Computed values

With DFT (r2SCAN), we obtain for Rb3NaBe2F8 (P-3m1) an effective mass of conduction electrons within the a–b plane of 0.52 m_e and an electron effective mass along c of 0.54 m_e.
With DFT (r2SCAN), we obtain for SnNbF6 (C2/m) a conduction-band effective mass at 22° from the normal to the (001) plane of 5.4 m_e, an electron mass parallel to the b-axis of 6.1 m_e and a [10−1]-direction electron mass of 11 m_e.
With DFT (r2SCAN), we obtain for Ag3PS3 (P21/c) a CB effective mass m_e* at 12° from the a* direction of 0.61 m_e, an electron mass parallel to the b-axis of 0.82 m_e and an effective mass of electrons at an angle of 12° to the crystallographic c axis of 1.9 m_e.
Calculations on RhBa6As2Br3 (C2/m) with r²SCAN+rVV10 yield a CB effective mass m_e* at 5° from the a* direction of 1.6 m_e, an effective mass of electrons at an angle of 5° to the crystallographic c axis of 2.6 m_e and an electron mass parallel to the b-axis of 2.7 m_e.
Calculations on VO5P (P21/c) with DFT (r2SCAN) yield an electron mass parallel to the b-axis of 1.7 m_e, a m_e* at 8° from a of 2.3 m_e and a conduction-band effective mass at 8° from the normal to the (001) plane of 7.7 m_e.
Calculations on CdBaSbF (P4/nmm) with r²SCAN+rVV10 yield an effective mass of conduction electrons within the a–b plane of 0.14 m_e and an electron effective mass along c of 2.8 m_e.
With DFT (r2SCAN), we obtain for Nd3FeGaSe7 (neodymium iron gallium selenide) (P63) an electron effective mass along c of 2.0 m_e.
With DFT (r2SCAN), we obtain for Y2MnS4 (yttrium manganese sulfide) (Cmc21) an electron effective mass along the a axis of 0.38 m_e, an electron mass parallel to the b-axis of 0.73 m_e and an electron effective mass along c of 0.97 m_e.
Calculations on KNaCu2Se2 (P-3m1) with DFT (r2SCAN) yield an effective mass of conduction electrons within the a–b plane of 0.094 m_e and an electron effective mass along c of 0.43 m_e.
Calculations on HgGa4P4Se (R3m) with DFT (r2SCAN) yield an effective mass of conduction electrons within the a–b plane of 0.13 m_e and an electron effective mass along c of 0.10 m_e.
With DFT (r2SCAN), we obtain for AcHSe (P63/mmc) an effective mass of conduction electrons within the a–b plane of 0.34 m_e and an electron effective mass along c of 0.44 m_e.
Calculations on La2Ti3O9 (lanthanum titanium oxide) (C2/m) with DFT (r2SCAN) yield an electron mass parallel to the b-axis of 0.50 m_e and an electron effective mass along the a axis of 0.54 m_e.
Calculations on Na3Er3TeS8 (R-3m) with DFT (r2SCAN) yield an effective mass of conduction electrons within the a–b plane of 0.38 m_e and an electron effective mass along c of 1.1 m_e.
Calculations on C3H5LiO2 (P21/c) with r²SCAN+rVV10 yield an electron mass parallel to the b-axis of 2.5 m_e, an effective mass of electrons along the ab-plane normal of 3.0 m_e and an electron effective mass along the a axis of 39 m_e.
Calculations on Cs3Rb2ReO6 (cesium rubidium rhenium oxide) (C2/m) with DFT (r2SCAN) yield a conduction-band effective mass at 4° from the normal to the (001) plane of 0.84 m_e, a m_e* at 4° from a of 1.0 m_e and an electron mass parallel to the b-axis of 1.1 m_e.
Calculations on K2MgHf2Se6 (potassium magnesium hafnium selenide) (C2/m) with r²SCAN+rVV10 yield an electron mass parallel to the b-axis of 0.50 m_e, a m_e* at 5° from a of 0.62 m_e and a conduction-band effective mass at 5° from the normal to the (001) plane of 2.3 m_e.